Calculated properties

[DFT-PBEsol] cubic rhenium(VI) oxide: phonon-limited resistivity at 300 K along the best direction, with spin-orbit coupling = 5.78 μΩ cm, ratio of the highest to the lowest resistivity by direction, with spin-orbit coupling = 1, resistivity at 300 K of a square wire 8 nm wide, with spin-orbit coupling = 13.2 μΩ cm
[DFT-PBEsol] HgPd₂ (space group Immm, No. 71): phonon-limited resistivity at 300 K along the best direction, with spin-orbit coupling = 2.77 μΩ cm, ratio of the highest to the lowest resistivity by direction, with spin-orbit coupling = 1.19, phonon-limited resistivity at 77 K by Ziman's formula, with spin-orbit coupling = 0.54 μΩ cm, rise of the phonon-limited resistivity with temperature at 300 K, with spin-orbit coupling = 0.351 % per K, Drude lifetime of the electrons at 300 K, with spin-orbit coupling = 41.4 fs, plasma energy in PBEsol, with spin-orbit coupling = 6.33 eV
[DFT-PBEsol] NaCa2Cu3Sb3 (space group P-6m2): phonon-limited resistivity at 300 K along the best direction, with spin-orbit coupling = 15.78 μΩ cm, ratio of the highest to the lowest resistivity by direction, with spin-orbit coupling = 16.20, phonon-limited resistivity at 77 K by Ziman's formula, with spin-orbit coupling = 4.39 μΩ cm, rise of the phonon-limited resistivity with temperature at 300 K, with spin-orbit coupling = 0.351 % per K, Drude lifetime of the electrons at 300 K, with spin-orbit coupling = 20.5 fs, plasma energy in PBEsol, with spin-orbit coupling = 3.23 eV